First-principles data

With DFT-PBEsol, we obtain for table salt (carriers: electrons, per-atom: 0.1) a superconducting critical temperature T_c with 0.1 extra electrons per atom of 2.9 K, a critical temperature for superconductivity in anisotropic theory under n-type doping of 0.1 electrons per atom of 2.7 K, a λ_ep (electron-doped, 0.1 e⁻/atom) of 0.60 and a logarithmically averaged phonon energy ħω_log with 0.1 added electrons per atom of 11.1 meV.